Calculated properties

[r2SCAN+rVV10] Cs2CaPt2 (Ibam): conventional cell volume (20 atoms) = 729.8 Å³
[r2SCAN+rVV10] AlLiP₂S₆ (C2/c, no. 15): conventional cell volume = 818.8 Å³, number of formula units Z = 4
[r2SCAN+D3(BJ)-ATM] Na2SnF6 (P-31m): conventional cell volume (9 atoms) = 119.7 Å³, volume per atom = 13.30 Å³
[DFT-HSE06] SrCsH₂F (P4/mmm, no. 123): conventional cell volume = 113.5 Å³, number of atoms in the cell = 5